[r2SCAN+rVV10] amorphous HfZrOx (Hf:Zr = 54:46) (remark: a learned potential made the glass): phonon heat capacity Cv(500 K) in the harmonic approximation = 0.393 J g⁻¹ K⁻¹, phonon heat capacity Cv(600 K) in the harmonic approximation = 0.405 J g⁻¹ K⁻¹
[r2SCAN+rVV10] amorphous silicon-carbon-nitrogen-hydrogen (29 at.% Si, 32 at.% C, 26 at.% N and 13 at.% H, mass density 2.337 g cm⁻³) (remark: a learned potential made the glass): phonon heat capacity Cv(100 K) in the harmonic approximation = 0.192 J g⁻¹ K⁻¹, phonon heat capacity Cv(150 K) in the harmonic approximation = 0.362 J g⁻¹ K⁻¹, phonon heat capacity Cv(200 K) in the harmonic approximation = 0.525 J g⁻¹ K⁻¹, phonon heat capacity Cv(250 K) in the harmonic approximation = 0.669 J g⁻¹ K⁻¹, phonon heat capacity Cv(300 K) in the harmonic approximation = 0.794 J g⁻¹ K⁻¹, phonon heat capacity Cv(400 K) in the harmonic approximation = 0.986 J g⁻¹ K⁻¹
[r2SCAN+rVV10] amorphous Se-Ag (10 at.% Ag, balance Se) (remark: a learned potential made the glass): phonon heat capacity Cv(500 K) in the harmonic approximation = 0.300 J g⁻¹ K⁻¹, phonon heat capacity Cv(600 K) in the harmonic approximation = 0.302 J g⁻¹ K⁻¹
[r2SCAN+rVV10] amorphous B4H (mass density 1.748 g cm⁻³) (remark: a learned potential made the glass; the alloy has partly unmixed): phonon heat capacity Cv(100 K) in the harmonic approximation = 0.191 J g⁻¹ K⁻¹, phonon heat capacity Cv(150 K) in the harmonic approximation = 0.431 J g⁻¹ K⁻¹, phonon heat capacity Cv(200 K) in the harmonic approximation = 0.717 J g⁻¹ K⁻¹, phonon heat capacity Cv(250 K) in the harmonic approximation = 1.00 J g⁻¹ K⁻¹, phonon heat capacity Cv(300 K) in the harmonic approximation = 1.26 J g⁻¹ K⁻¹, phonon heat capacity Cv(400 K) in the harmonic approximation = 1.66 J g⁻¹ K⁻¹
[r2SCAN+rVV10] amorphous Si0.46Te0.39Sn0.15 (remark: a learned potential made the glass): phonon heat capacity Cv(100 K) in the harmonic approximation = 0.187 J g⁻¹ K⁻¹, phonon heat capacity Cv(150 K) in the harmonic approximation = 0.228 J g⁻¹ K⁻¹, phonon heat capacity Cv(200 K) in the harmonic approximation = 0.253 J g⁻¹ K⁻¹, phonon heat capacity Cv(250 K) in the harmonic approximation = 0.270 J g⁻¹ K⁻¹, phonon heat capacity Cv(300 K) in the harmonic approximation = 0.280 J g⁻¹ K⁻¹, phonon heat capacity Cv(400 K) in the harmonic approximation = 0.292 J g⁻¹ K⁻¹
[r2SCAN+rVV10] amorphous S0.73Te0.22Sb0.05 (remark: a learned potential made the glass): phonon heat capacity Cv(500 K) in the harmonic approximation = 0.418 J g⁻¹ K⁻¹, phonon heat capacity Cv(600 K) in the harmonic approximation = 0.422 J g⁻¹ K⁻¹
[r2SCAN+rVV10] amorphous Te0.58Si0.33As0.09 (remark: a learned potential made the glass): phonon heat capacity Cv(500 K) in the harmonic approximation = 0.268 J g⁻¹ K⁻¹, phonon heat capacity Cv(600 K) in the harmonic approximation = 0.271 J g⁻¹ K⁻¹
[DFT (r2SCAN)] amorphous Ti0.64Ni0.36 (remark: a learned potential made the glass): phonon heat capacity Cv(100 K) in the harmonic approximation = 0.277 J g⁻¹ K⁻¹, phonon heat capacity Cv(150 K) in the harmonic approximation = 0.367 J g⁻¹ K⁻¹, phonon heat capacity Cv(200 K) in the harmonic approximation = 0.411 J g⁻¹ K⁻¹, phonon heat capacity Cv(250 K) in the harmonic approximation = 0.434 J g⁻¹ K⁻¹, phonon heat capacity Cv(300 K) in the harmonic approximation = 0.448 J g⁻¹ K⁻¹, phonon heat capacity Cv(400 K) in the harmonic approximation = 0.462 J g⁻¹ K⁻¹